First-principles data

- Ni3Cu3In2 in Pmmm: r2SCAN meta-GGA unscreened Drude plasma energy 5.15 eV, minimum principal-axis bare plasma energy ħω_p,min 4.09 eV, lowest plasmon frequency 13.26 eV, plasmonic quality factor −ε1/ε2 at 633 nm 0.25, opaque-surface solar absorptance α_sol 35 %, fraction of daylight transmitted by a 10-nm-thick film 27 %